DFT results

Compound  Symmetry  Theory  Result
Nb2VB4  Immm  SOGGA  unit cell volume (Z = 2) 135.7 Å³
NaZnAs  P4/nmm  PET-OMat-S (machine-learned potential)  unit cell volume (Z = 2) 125.7 Å³
Mg2Zn4S3Te3  P3m1, No. 156  PET-OMat-S (machine-learned potential)  unit cell volume 310.5 Å³; number of atoms in the cell 12; volume per atom 25.88 Å³
Hf2Ti2TaN5 (hafnium titanium tantalum nitride)  R3m, No. 160  GGA-PBE  unit cell volume (hexagonal axes, Z = 3) 320.5 Å³; volume per atom 10.68 Å³
ScFeSi (scandium iron silicide)  Pnma, No. 62  r²SCAN  unit cell volume 173.7 Å³; number of formula units Z 4
Ti2Au2Cd5  I4/mmm  GGA-PBE  unit cell volume 361.8 Å³; number of formula units Z 2
ordered Hf0.5Ti0.5O2  C2/m, No. 12  GGA-PBE  unit cell volume 311.5 Å³; number of atoms in the cell 24; volume per atom 12.98 Å³
Al4P3N  Pm-3m, No. 221  vdW-DF3-opt2  unit cell volume (Z = 1) 116.0 Å³
intermetallic Mg3Cu2Sn  P4/mmm, No. 123  HSE06  unit cell volume (Z = 1) 110.8 Å³
MnSn3Te4 (manganese tin telluride)  Cmmm, No. 65  r2SCAN+rVV10  unit cell volume (Z = 2) 477.6 Å³
YInN2 (yttrium indium nitride)  P3m1, No. 156  r²SCAN  unit cell volume 1211 Å³; number of atoms in the cell 80
ZrHfGe2Sb2  P4mm  BEEF-vdW  unit cell volume (6 atoms) 128.0 Å³